Calculated properties

[DFT-r2SCAN] Sr₂Lu₂O₅ (Pnma, No. 62): density = 6.86 g/cm³, energy above competing phases = 85 meV/atom, cohesive energy = 6.34 eV/atom